Computed values

We ran r2SCAN+rVV10 on the sodium aluminum bromide Na3AlBr6 (Cmc2_1) and found that its average volume per atom is 30.1 Å^3/atom.